Calculated properties

Within DD-RSH-CAM, C on Se's site in 2H-WSe2 (space group P63/mmc) (remark: further charges may be stable) is found to have an acceptor level (0/−1) above E_v of 0.93 eV and an acceptor level (0/−1) below E_c of 0.59 eV.